DFT results

Crystal, Symmetry, Functional, Colour CIELAB (L*), Colour CIELAB (a*), Colour CIELAB (b*), Colour CIELAB (C*)
orthorhombic Ti₃AlO, Cmcm, r²SCAN, 78, -1, 2, 3
tetragonal Zr₅PdIn₄, P4/mmm, r²SCAN, 74, 0.00, 3, 3
tetragonal YMo₂Al₄, I4/mmm, r²SCAN, 75, 4, 2, 5
hexagonal Ti₄InBiN₂, P6̄m2, r²SCAN, 78, 2, 1, 2
hexagonal LaAuSn, P6₃mc, r²SCAN, 79, 8, 4, 9
TiTaAl6, P4/mmm, r²SCAN, 78, -1, -4, 4
tetragonal Pd₁₂Bi₃Te, P4/mmm, r²SCAN, 84, 0.00, 2, 2
La3Mg3Pd2Pt, P-62m, r²SCAN, 80, 0.00, 15, 15
tetragonal ScAsTe, P4/nmm, r²SCAN, 74, -3, 2, 4
tetragonal BaZn₂In₂, P4/nmm, r²SCAN, 78, 3, -2, 4
La2Au3Ga, Pmm2, r²SCAN, 78, 0.00, 9, 9
Mg5Pt4Ge, P4/mmm, r²SCAN, 90, -1, 5, 5
SrIr2SnSb, P4/nmm, r²SCAN, 75, -2, 7, 7
tetragonal Ca₄ScAg₅, P4/mmm, r²SCAN, 83, 0.00, 13, 13
monoclinic Ag₂Al, P2₁/m, r²SCAN, 86, 1, 4, 4
rhombohedral Ba₄AuBi₂, R3̄m, r²SCAN+rVV10, 70, -3, -10, 10